{"compound": "calcium iron molybdenum oxide (Ca₂FeMo₃O₁₂)", "space_group": "C2/c, No. 15", "method": "r2SCAN+U", "calculated density [g/cm3]": 4.62, "decomposition energy (negative if stable) [meV atom⁻¹]": 35}